DFT results

crystal; space group; method; result
V5Ga; Cmmm; r²SCAN; "energy above the hull (EAH) 74 meV/atom; cohesive energy Ec 4.48 eV atom⁻¹; electronic DOS g(EF) 0.90 per eV per atom; unrenormalized Sommerfeld coefficient γ0 12.72 mJ/(mol K²); ρ 6.54 g/cm3"
La4Rh3Ga16; P4/mmm; r²SCAN; "energy above the hull (EAH) 30 meV/atom; cohesive energy Ec 4.04 eV atom⁻¹; electronic DOS g(EF) 0.18 per eV per atom; unrenormalized Sommerfeld coefficient γ0 9.7 mJ/(mol K²); ρ 7.33 g/cm3"
HfPdPtIn; F-43m; r²SCAN; "energy above the hull (EAH) 52 meV/atom; cohesive energy Ec 5.49 eV atom⁻¹; electronic DOS g(EF) 0.49 per eV per atom; unrenormalized Sommerfeld coefficient γ0 4.64 mJ/(mol K²); ρ 14 g/cm3; SOC-corrected formation energy -0.842 eV atom⁻¹"
Mg2VAu8; C2/m; r²SCAN; "energy above the hull (EAH) 48 meV/atom; cohesive energy Ec 3.52 eV atom⁻¹; electronic DOS g(EF) 0.35 per eV per atom; unrenormalized Sommerfeld coefficient γ0 9.2 mJ/(mol K²); ρ 14.71 g/cm3; SOC-corrected formation energy -0.306 eV atom⁻¹"